Crystal	Symmetry	Case	Method	Result
Sc2GeTe	P63/mmc	neutral Ge vacancy, Ge-rich	r2SCAN	unrelaxed formation energy 2.64 eV; change of net moment 0.0 μB
trigonal Tm2O2S	P-3m1	neutral vacant oxygen site, O-rich	r2SCAN	unrelaxed formation energy 7.08 eV; change of net moment without 4f moments 0.0 μB
orthorhombic SrPdIn2	Cmcm	neutral vacant indium site, In-rich	r2SCAN	unrelaxed formation energy 1.68 eV; change of net moment 0.0 μB
zincblende AlSb	-	neutral vacant antimony site, Sb-rich	r²SCAN+rVV10	unrelaxed formation energy 4.60 eV; change of net moment 1 μB
cubic Gd2Ti2O7	Fd-3m	neutral vacant oxygen site, Wyckoff position 48f (0.42, 0.12, 0.12), in the O-rich limit	r2SCAN	unrelaxed formation energy 6.36 eV; change of net moment 0.0 μB
3R beta-CuSCN	R3m	neutral S vacancy, S-rich	r2SCAN	unrelaxed formation energy 2.57 eV; change of net moment 0.0 μB
orthorhombic Rb2AgTaS4	Fddd	neutral vacant tantalum site, Ta-rich	r²SCAN+rVV10	unrelaxed formation energy 9.94 eV; change of net moment 1 μB
hexagonal ThIrAl	P-62m	neutral vacant iridium site, 2d (1/3, 2/3, z) with z = 0.5, Ir-rich chemical potentials	r2SCAN	unrelaxed formation energy 2.90 eV; change of net moment 0.0 μB
BaNiS2	P4/nmm	neutral S vacancy, site 2a at 0.75 0.25 0, S-rich	r2SCAN	unrelaxed formation energy 2.23 eV; change of net moment 0.0 μB
hexagonal VB2	-	neutral vacant vanadium site, V-rich	r2SCAN	unrelaxed formation energy 2.28 eV; change of net moment 0.0 μB
Na2Th(PO4)2	C2/c	neutral O vacancy, site 8f at 0.21 0.37 0.25, O-rich	r2SCAN	unrelaxed formation energy 5.20 eV; change of net moment 0.0 μB
cubic LaB6	Pm-3m	neutral vacant boron site, B-rich	r2SCAN	unrelaxed formation energy 3.61 eV
monoclinic YAl7N8	Cm	neutral vacant nitrogen site, 4b position, fractional coordinates (0.03, 0.27, 0.2), nitrogen-rich conditions	r2SCAN	unrelaxed formation energy 5.13 eV; change of net moment 1 μB
tetragonal SrCu2O2	I4_1/amd	neutral vacant strontium site, Sr-rich	r2SCAN	unrelaxed formation energy 6.76 eV; change of net moment 1.9 μB
orthorhombic ordered GeSe0.5S0.5	Pmc2_1	neutral vacant selenium site, Se-rich	r²SCAN+rVV10	unrelaxed formation energy 2.83 eV; change of net moment 0.0 μB
orthorhombic WGe2	Pnma	neutral vacant germanium site, 4c position, (x, y, z) = (0.13, 0.25, 0.46), germanium-rich environment	r2SCAN	unrelaxed formation energy 2.88 eV